| Compound | Symmetry | Functional | Remark | Result |
|---|---|---|---|---|
| KLiCrCl6 | C2 | r2SCAN+U+rVV10 | - | distance to the convex hull 116 meV/atom; ρ 2.26 g/cc |
| C6H6AsBrO3 | P21/c | r2SCAN+rVV10 | - | distance to the convex hull 245 meV/atom; E_coh per atom 4.67 eV/atom; ρ 2.45 g/cc |
| monoclinic CrNa3F6 | P21/c, #14 | r2SCAN+U | - | distance to the convex hull 0.0 meV/atom; ρ 3.21 g/cc |
| Sr2Ti6O13 | C2/m | r2SCAN+U | - | distance to the convex hull 16 meV/atom; ρ 4.28 g/cc |
| FeV3(PO4)6 | R3 | r2SCAN+U | - | distance to the convex hull 38 meV/atom; ρ 3.01 g/cc |
| monoclinic Pb2MoP3O11 | P21/c, #14 | r2SCAN+U | - | distance to the convex hull 0.0 meV/atom; ρ 5.61 g/cc; SOC-corrected formation energy -2.245 eV/atom |
| tetragonal In2TlKTe4 | I422, #97 | r2SCAN+rVV10 | - | distance to the convex hull 0.0 meV/atom; E_coh per atom 3.01 eV/atom; ρ 6.17 g/cc; SOC-corrected formation energy -0.662 eV/atom |
| monoclinic SnBiCsS3 | P21/m, #11 | r2SCAN+rVV10 | - | distance to the convex hull 34 meV/atom; E_coh per atom 3.45 eV/atom; ρ 4.81 g/cc; SOC-corrected formation energy -0.715 eV/atom |
| KH3PO3F | P21/c | DFT (r2SCAN) | - | distance to the convex hull 14 meV/atom; E_coh per atom 4.06 eV/atom; ρ 2.09 g/cc |
| SrReN3 | C2/c | DFT (r2SCAN) | - | distance to the convex hull 0.0 meV/atom; E_coh per atom 5.43 eV/atom; ρ 6.21 g/cc; SOC-corrected formation energy -0.675 eV/atom |
| W3MoTe2Se4S2 | P3m1 | r2SCAN+rVV10 | - | distance to the convex hull 66 meV/atom; E_coh per atom 4.98 eV/atom; ρ 8.41 g/cc; SOC-corrected formation energy -0.526 eV/atom |
| monoclinic ordered PbZr0.6Ti0.4O3 | Cm, #8 | DFT (r2SCAN) | - | distance to the convex hull 33 meV/atom; E_coh per atom 5.96 eV/atom; ρ 7.89 g/cc; SOC-corrected formation energy -2.569 eV/atom |
| skutterudite Os4CeSb12 | - | DFT (r2SCAN) | - | distance to the convex hull 0.0 meV/atom; E_coh per atom 4.18 eV/atom; ρ 9.58 g/cc; SOC-corrected formation energy -0.228 eV/atom |
| triclinic Nd7O17Se4Cl3 | P-1, #2 | DFT (r2SCAN) | 4f levels left out | distance to the convex hull 0.0 meV/atom; ρ 5.46 g/cc |
| monoclinic ULi3Te4 | P2/c, #13 | r2SCAN+rVV10 | - | distance to the convex hull 70 meV/atom; E_coh per atom 3.60 eV/atom; ρ 5.89 g/cc; SOC-corrected formation energy -1.004 eV/atom |
| monoclinic GdCaLiS3 | C2/m, #12 | DFT (r2SCAN) | - | distance to the convex hull 40 meV/atom; E_coh per atom 4.92 eV/atom; ρ 3.85 g/cc |
| LaAuZnP2 | P3m1 | DFT (r2SCAN) | - | distance to the convex hull 36 meV/atom; E_coh per atom 3.97 eV/atom; ρ 7.38 g/cc; SOC-corrected formation energy -0.860 eV/atom |
| SrAg2GeF8 | P2/m | DFT (r2SCAN) | - | distance to the convex hull 69 meV/atom; E_coh per atom 4.07 eV/atom; ρ 4.99 g/cc |
| trigonal NpCaKBr6 | P-31c, #163 | r2SCAN+rVV10 | - | distance to the convex hull 45 meV/atom; E_coh per atom 3.93 eV/atom; ρ 4.03 g/cc; SOC-corrected formation energy -2.016 eV/atom |
| La5Si2BO13 | Pm | DFT (r2SCAN) | - | distance to the convex hull 5 meV/atom; E_coh per atom 6.97 eV/atom; ρ 5.63 g/cc |
| SrCr3Ti4O12 | Im-3 | r2SCAN+U | - | distance to the convex hull 38 meV/atom; ρ 4.91 g/cc |
| triclinic C9H10AgClN6O4 | P-1, #2 | r2SCAN+rVV10 | - | distance to the convex hull 532 meV/atom; E_coh per atom 4.44 eV/atom; ρ 2.00 g/cc |
| monoclinic PuAcK2O6 | P21/c, #14 | r2SCAN+U | - | distance to the convex hull 15 meV/atom; ρ 6.25 g/cc |
| triclinic C17H18O3 | P-1, #2 | r2SCAN+rVV10 | - | distance to the convex hull 191 meV/atom; E_coh per atom 4.94 eV/atom; ρ 1.37 g/cc |